PBE gives β-GaS in P63/mmc a unit cell volume (8 atoms) of 201.0 Å³.
PBEsol predicts that AlB2-type VB2 in P6/mmm has a unit cell volume (Z = 1) of 23.02 Å³.
SevenNet-l3i5 (machine-learned potential) gives Ga3AlO6 in R3, rhombohedral a cell volume V (hexagonal axes) of 291.5 Å³, a number of formula units Z of 3 and a volume per atom of 9.715 Å³.
optB88-vdW gives Bi12GeO20 in I23 a cell volume V (Z = 2) of 1071 Å³.